Simulation summary

crystal; symmetry; case; method; remark; result
MgNiPdF₆; P4₂nm; -; r²SCAN+U; -; "root-mean-square displacement of Mg along one axis at 0 K 0.050 angstrom; root-mean-square displacement of Ni along one axis at 0 K 0.040 angstrom; root-mean-square displacement of Pd along one axis at 0 K 0.035 angstrom; root-mean-square displacement of F along one axis at 0 K 0.062 angstrom"
CaGa₂O₄; Fd3̄m; -; r2SCAN; -; "average phonon frequency of the Ca atoms 268 cm-1; average phonon frequency of the Ga atoms 219 cm-1; average phonon frequency of the O atoms 432 cm-1"
YNb₂Co₉; R3̄m; -; r2SCAN; -; E_f -0.05 eV per atom
TlAgSe₂; P3̄1m; -; r2SCAN; -; E_f 0.04 eV per atom
Cs₄AgDyTe₄; Pban; temperature: 300; Boltzmann equation in PET-OMat, on a structure that the potential relaxed and DFT didn't; -; "off-diagonal fraction κOD/κL at 300 K (phonon Boltzmann transport, MLFF) 25.00 %; MLIP-BTE ratio of four-phonon to total scattering for heat-conducting modes at T = 300 K 15.0 %; MFP below which phonons contribute 50% of κ_lat at 300 K (ML potential, BTE) 11.6 nm; BTE-calculated a-axis lattice thermal conductivity κL at T = 300 K using a machine learning potential (MLP) 0.30 W/m-K; lattice thermal conductivity κb at 300 K from BTE calculations with an ML potential 0.22 W/m-K; lattice thermal conductivity κL in the c direction at 300 K from the phonon BTE with a machine learning interatomic potential 0.50 W/m-K"
InTaOF₄; P4/mmm; -; HSE06; -; calculated band-gap energy 4.35 eV
Li₂ThSnS₄; P2/m; -; r²SCAN + spin-orbit coupling; -; "spin splitting ΔEVB 0.00 meV; spin-splitting parameter α of the valence band 0.00 eV Å; SOC-induced conduction-band spin splitting 0.00 meV; conduction-band spin-splitting constant α 0.00 eV Å"
pyrite-type PbO2; Pa-3; -; r2SCAN; -; "vibrational Helmholtz free energy at 50 K 54 meV/atom; vibrational Helmholtz free energy at 100 K 52 meV/atom; vibrational Helmholtz free energy at 200 K 38 meV/atom; vibrational Helmholtz free energy at 298 K 17 meV/atom; vibrational Helmholtz free energy at 600 K -88 meV/atom; vibrational Helmholtz free energy at 1000 K -283 meV/atom"
Ag₆TiF₁₂; R3̄; -; r2SCAN; -; calculated energy gap for the semiconducting spin direction 2.37 eV
AgIn₅Se₈; C2; -; r²SCAN+rVV10; -; "first-neighbor distance r(In–Se) 2.55 angstrom; first-neighbor distance r(Ag–Se) 2.62 angstrom"
MgIn₂(BO₃)₂; P1̄; -; r2SCAN; -; "In NQCC (absolute value) 410 MHz; frequency of the uppermost In NQR line 66.6 MHz; Vzz(B) 2.65 ×10²¹ V/m²; B quadrupolar asymmetry parameter ηQ 0.30; B NQCC (absolute value) 2.60 MHz; frequency of the uppermost B NQR line 1.32 MHz"
MnPbO₃; R3̄; -; MACE-MPA-0 (machine-learned potential); without LO-TO splitting; highest-frequency Γ mode without LO–TO splitting 609 cm-1
Mo₂O₂ICl₇; P1; -; rev-vdW-DF2; -; volume 24.1 Å3/atom
V2B3; Cmcm; (111) surface; r2SCAN; -; surface energy γ 2.97 J m-2
KAg₃Au₂; P6/mmm; (213̄1) face; r2SCAN; -; surface energy γ 0.74 J m-2
TaTe₂Cl₆; P1̄; -; HSE06 with spin-orbit coupling; -; "offset of the lowest direct bandgap above the fundamental bandgap (HSE06 hybrid functional with spin–orbit interaction) 0.00 eV; HSE06 energy gap without minus with spin-orbit interaction -0.07 eV"